Calculated properties

According to DFT-r2SCAN, ordered GaAs<sub>0.25</sub>P<sub>0.75</sub> [P-43m] has a nearest-neighbour bond length d(Ga–P) of 2.37 angstrom and a nearest-neighbour bond length d(Ga–As) of 2.42 angstrom.